At the r2SCAN level, Al4GaNi (P4/mmm) shows a lowest optical phonon at the zone centre (negative if imaginary) of 154.3 cm⁻¹.
According to r2SCAN, Ca3NiCu3 (C2/m) has a plasma frequency of 3.25 eV, a rms Fermi velocity of 4.36 ×10⁵ m/s, a resistivity times mean free path of 22.3 ×10⁻¹⁶ Ω m², a lowest plasma frequency of 2.65 eV, a highest plasma frequency of 3.70 eV and a resistivity times mean free path along best axis of 18.1 ×10⁻¹⁶ Ω m².
At the r2SCAN level, ordered Sn0.5Ge0.125Si0.375 (R3m) (+2.25% [1-100]/[0001] shear strain) shows a mean distance to the nearest neighbour of 2.558 Å, a shortest distance from Sn to its first shell of neighbours of 2.599 Å and a longest distance from Sn to its first shell of neighbours of 2.789 Å.
According to PBEsol, BaN2Se2Sr4 (C2/m) has a hole mass (harmonic mean over directions) of 1.277 m_e, a shear modulus (Hill average) of 20.70 GPa, a Young's modulus (Hill average) of 54.04 GPa, a Poisson's ratio (Hill average) of 0.305 and a longitudinal speed of sound in a polycrystal of 3.964 km/s.
According to r²SCAN + SOC, AsNiTa (Pnma) (remark: The undoped crystal's own electrons and holes change the coefficient by 10 μV/K or more up to 10²¹ per cm³ at 300 K, up to 10²¹ at 600 K and up to 10²¹ at 900 K, and the second set's often at heavier doping and lower temperature too. Those values hang on the overlap, and on giving electrons and holes the same relaxation time. r2SCAN can close a real gap. HSE06 gives these bands no gap) has a undoped conductivity over relaxation time (300 K) of 47 ×10¹⁸ per Ω m s, a undoped conductivity over relaxation time (600 K) of 62 ×10¹⁸ per Ω m s and a undoped conductivity over relaxation time (900 K) of 81 ×10¹⁸ per Ω m s.
At the r2SCAN level, BaYPd2As2 (P-3m1) shows a unscreened plasma energy of free electrons of 3.58 eV, a least unscreened plasma energy over polarisations of 0.48 eV, a lowest plasmon of 12.68 eV, a sunlight absorbed by an opaque piece of 54 %, a daylight through a 10 nm film of 35 % and a width of hyperbolic range of 0.46 eV.
According to r²SCAN+rVV10, AlAu2Ba6 (Fmmm) (remark: metallic, and in good metals electrons carry most of the heat) has a bulk over shear modulus of 1.92, a longitudinal sound speed of 2.35 km/s, a transverse sound speed of 1.31 km/s, a mean sound speed of 1.45 km/s, a Debye temperature of 125 K and a minimum lattice thermal conductivity of 0.23 W/(m K).
According to r²SCAN+rVV10, a-Sb28Se72 (at.%) has a density of 5.002 g/cm³, a Young's modulus of 18.266 GPa and a mean bond length of 2.579 Å.
At the r2SCAN level, the (0001) facet of CrGe3La (P63/mmc) (top layer half a layer of Cr, then LaGe3 and Cr) shows a work function of 3.8 eV.
According to r2SCAN, AgIrS2 (P21/m) has a distance to the next valence band of 0.21 eV.
At the MACE-MPA-0+D3(BJ) (machine-learned potential) level, Hg3ZnSe2Te2 (P3m1) shows an energy of formation of -0.2 eV per atom.
At the r²SCAN+rVV10 level, La6Si2AsTe3 (C2/m) shows a shear modulus of 35.5 GPa, a Young's modulus of 89.2 GPa, a Poisson ratio of 0.26, a density of 5.81 g/cm³, a hydrostatic bulk modulus of 61.0 GPa and a universal anisotropy index of 1.3.
According to HSE06, Cr3InSe8Tc2 (R-3m) has a computed least direct gap of 0.51 eV.
At the PBEsol level, GaPdSrZn (R3m) shows an energy of formation of -0.5 eV per atom.
At the r2SCAN level, a film of ScNi on InAlAs2(110) shows an interface energy of -0.50 J/m².
According to LDA (VWN), stannite Cu2ZnGeS4 (I-42m) has a computed band gap of 0.4 eV. In the lab, it shows a band gap of 2.25 eV (stannite, 300 K, direct).